DFT results

Task: estimate the r2SCAN+rVV10 shifted to the HSE06 gap result for HfRb2Br2Cl4 (I4/mmm, No. 139).
Answer: index of refraction at 589 nm for light polarized perpendicular to the c-axis 1.82 and refractive index n_c at 589 nm 1.87

Task: estimate the r2SCAN+rVV10 shifted to the HSE06 gap result for C17H12O4 (P-1, No. 2).
Answer: n(589 nm) at 37° from the a axis 1.58, index of refraction at 589 nm along a principal axis tilted 33° from b 1.99 and n(589 nm) at 57° from c 2.17

Q: What does r2SCAN shifted to the HSE06 gap give for LaHfF7 (lanthanum hafnium fluoride) (P2_1, No. 4)?
A: The n(589 nm) at 14° from the a axis is 1.46, the n (E ∥ b, λ = 589 nm) is 1.46 and the n(589 nm) at 27° from c is 1.47.

Task: estimate the r2SCAN+rVV10 shifted to the HSE06 gap result for SiN2H4F2 (C2/m, No. 12).
Answer: n(589 nm) at 40° from c 1.56, n(589 nm) at 24° from the a axis 1.58 and n (E ∥ b, λ = 589 nm) 1.59

Task: estimate the r2SCAN+rVV10 shifted to the HSE06 gap result for Ba5Sb3 (barium antimonide) (P6_3/mcm, No. 193).
Answer: index of refraction at 589 nm for light polarized perpendicular to the c-axis 3.92 and refractive index n_c at 589 nm 3.54

Q: What does r2SCAN+U shifted to the HSE06 gap give for Mn2ZnCuBa2F14 (C2/c, No. 15)?
A: The n(589 nm) at 30° from c is 1.58, the n (E ∥ b, λ = 589 nm) is 1.61 and the n(589 nm) at 33° from the a axis is 1.61.

Q: What does r2SCAN+rVV10 shifted to the HSE06 gap give for C14H12Ag2N2O4 (C2/c)?
A: The n(589 nm) at 24° from the a axis is 1.69, the n(589 nm) at 40° from c is 1.94 and the n (E ∥ b, λ = 589 nm) is 2.01.

Task: estimate the r2SCAN+rVV10 shifted to the HSE06 gap result for BaCd2S3 (barium cadmium sulfide) (Cmc2_1, No. 36).
Answer: index of refraction along a at a wavelength of 589 nm 2.30, n (E ∥ b, λ = 589 nm) 2.31 and refractive index n_c at 589 nm 2.27